DFT results

r2SCAN+rVV10 predicts that α-Tl2Te2O5 has a distance between the nearest tellurium and oxygen atoms of 1.88 Å and a distance between the nearest thallium and oxygen atoms of 2.54 Å.
DFT-r2SCAN predicts that Ca3Cu3Si (No. 12) has a distance between the nearest copper and silicon atoms of 2.36 Å, a nearest-neighbour Cu–Cu distance of 2.44 Å and a distance between the nearest calcium and copper atoms of 2.92 Å.
DFT-r2SCAN predicts that Y3Ni4Cu2 (No. 12) has a distance between the nearest nickel and copper atoms of 2.41 Å and a distance between the nearest yttrium and nickel atoms of 2.73 Å.
DFT-r2SCAN predicts that HgCd3F8 (No. 221) has a distance between the nearest cadmium and fluorine atoms of 2.34 Å and a distance between the nearest mercury and fluorine atoms of 2.39 Å.
DFT-r2SCAN gives SrCuScSe3 (Cmcm) a distance between the nearest copper and selenium atoms of 2.41 Å, a distance between the nearest scandium and selenium atoms of 2.74 Å and a distance between the nearest strontium and selenium atoms of 3.10 Å.
DFT-r2SCAN gives Ce2AcCuN4 (No. 63) a distance between the nearest copper and nitrogen atoms of 2.00 Å, a distance between the nearest cerium and nitrogen atoms of 2.32 Å and a distance between the nearest actinium and nitrogen atoms of 2.62 Å.
r2SCAN+rVV10 predicts that K2BiInBr6 (No. 146) has a distance between the nearest bismuth and bromine atoms of 2.87 Å, a distance between the nearest indium and bromine atoms of 3.12 Å and a distance between the nearest potassium and bromine atoms of 3.25 Å.
r2SCAN+rVV10 gives C12H9O3PSe (R3c) a distance between the nearest carbon and hydrogen atoms of 1.08 Å, a nearest-neighbour C–C distance of 1.36 Å, a distance between the nearest carbon and oxygen atoms of 1.36 Å, a distance between the nearest carbon and phosphorus atoms of 1.78 Å and a distance between the nearest phosphorus and selenium atoms of 2.12 Å.
DFT-r2SCAN gives CeIr3Si2 (No. 74) a distance between the nearest iridium and silicon atoms of 2.43 Å and a distance between the nearest cerium and iridium atoms of 3.15 Å.
DFT-r2SCAN gives Sr3CdTa2O9 (No. 5) a distance between the nearest tantalum and oxygen atoms of 1.90 Å, a distance between the nearest cadmium and oxygen atoms of 2.22 Å and a distance between the nearest strontium and oxygen atoms of 2.48 Å.
r2SCAN+U predicts that AlTi2O4 (I-4) has a distance between the nearest aluminum and oxygen atoms of 1.77 Å and a distance between the nearest titanium and oxygen atoms of 2.06 Å.
DFT-r2SCAN gives AgCrZrS4 (Imma) a distance between the nearest chromium and sulfur atoms of 2.45 Å, a distance between the nearest silver and sulfur atoms of 2.47 Å and a distance between the nearest zirconium and sulfur atoms of 2.57 Å.
DFT-r2SCAN predicts that Ac2PaPuN6 (No. 14) has a distance between the nearest plutonium and nitrogen atoms of 2.07 Å, a distance between the nearest protactinium and nitrogen atoms of 2.24 Å and a distance between the nearest actinium and nitrogen atoms of 2.64 Å.
DFT-r2SCAN gives Co2Ni3Ir (No. 65) a nearest-neighbour Co–Co distance of 2.44 Å, a nearest-neighbour Ni–Ni distance of 2.45 Å and a distance between the nearest cobalt and iridium atoms of 2.52 Å.
r2SCAN+rVV10 predicts that C16H24CoKO10 (R3) has a distance between the nearest hydrogen and carbon atoms of 1.10 Å, a distance between the nearest carbon and oxygen atoms of 1.16 Å, a distance between the nearest cobalt and carbon atoms of 1.74 Å and a distance between the nearest potassium and oxygen atoms of 2.80 Å.
DFT-r2SCAN predicts that LaY5In6 (No. 71) has a distance between the nearest yttrium and indium atoms of 3.21 Å and a distance between the nearest lanthanum and indium atoms of 3.36 Å.
DFT-r2SCAN gives Zn2MnN3 (No. 36) a distance between the nearest manganese and nitrogen atoms of 1.74 Å and a distance between the nearest zinc and nitrogen atoms of 2.00 Å.
DFT-r2SCAN predicts that Nb6PdAu (No. 200) has a nearest-neighbour Nb–Nb distance of 2.57 Å, a distance between the nearest niobium and palladium atoms of 2.90 Å and a distance between the nearest niobium and gold atoms of 2.91 Å.
DFT-r2SCAN gives BaCa2Cu (Cmcm) a distance between the nearest calcium and copper atoms of 3.02 Å and a distance between the nearest barium and copper atoms of 3.25 Å.
DFT-r2SCAN predicts that Si2BAs (I-42d) has a distance between the nearest silicon and boron atoms of 2.03 Å and a distance between the nearest silicon and arsenic atoms of 2.39 Å.
r2SCAN+rVV10 gives Ba2Sr2BiSbO (No. 107) a distance between the nearest strontium and oxygen atoms of 2.54 Å, a distance between the nearest barium and oxygen atoms of 2.87 Å, a distance between the nearest strontium and antimony atoms of 3.47 Å and a distance between the nearest strontium and bismuth atoms of 3.52 Å.
DFT-r2SCAN predicts that Ca2Pd4AuAs3 (No. 115) has a distance between the nearest palladium and arsenic atoms of 2.37 Å, a distance between the nearest palladium and gold atoms of 2.65 Å and a distance between the nearest calcium and palladium atoms of 3.19 Å.
DFT-r2SCAN gives Sr2AlRhO6 (Fm-3m) a distance between the nearest aluminum and oxygen atoms of 1.89 Å, a distance between the nearest rhodium and oxygen atoms of 1.95 Å and a distance between the nearest strontium and oxygen atoms of 2.72 Å.
DFT-r2SCAN predicts that Y2Rh5CuB2 (No. 127) has a distance between the nearest rhodium and boron atoms of 2.22 Å, a distance between the nearest yttrium and boron atoms of 2.65 Å and a distance between the nearest rhodium and copper atoms of 2.68 Å.
r2SCAN+U predicts that RbMgPuBr6 (No. 163) has a distance between the nearest magnesium and bromine atoms of 2.70 Å, a distance between the nearest plutonium and bromine atoms of 2.89 Å and a distance between the nearest rubidium and bromine atoms of 3.45 Å.
r2SCAN+rVV10 predicts that CsMgZnCl5 (C2/c) has a distance between the nearest zinc and chlorine atoms of 2.27 Å, a distance between the nearest magnesium and chlorine atoms of 2.39 Å and a distance between the nearest cesium and chlorine atoms of 3.30 Å.
r2SCAN+rVV10 predicts that SnGeSe2 (No. 160) has a distance between the nearest germanium and selenium atoms of 2.61 Å and a distance between the nearest tin and selenium atoms of 2.76 Å.
DFT-r2SCAN predicts that Ca2Ni3RhSb4 (No. 115) has a distance between the nearest nickel and antimony atoms of 2.49 Å, a distance between the nearest rhodium and antimony atoms of 2.60 Å and a distance between the nearest calcium and nickel atoms of 3.32 Å.
r2SCAN+rVV10 gives C24H16Cl4Hg2N6 (No. 2) a distance between the nearest carbon and hydrogen atoms of 1.08 Å, a distance between the nearest carbon and nitrogen atoms of 1.33 Å and a distance between the nearest mercury and chlorine atoms of 2.38 Å.
DFT-r2SCAN gives Sr4PdIn (No. 15) a distance between the nearest strontium and palladium atoms of 3.19 Å and a distance between the nearest strontium and indium atoms of 3.45 Å.
DFT-r2SCAN gives Ta2V4Ge3C3 (No. 15) a distance between the nearest vanadium and carbon atoms of 2.05 Å, a distance between the nearest tantalum and carbon atoms of 2.14 Å and a distance between the nearest vanadium and germanium atoms of 2.63 Å.
DFT-r2SCAN predicts that NaCa2NpO6 (No. 146) has a distance between the nearest neptunium and oxygen atoms of 2.01 Å, a distance between the nearest calcium and oxygen atoms of 2.30 Å and a distance between the nearest sodium and oxygen atoms of 2.33 Å.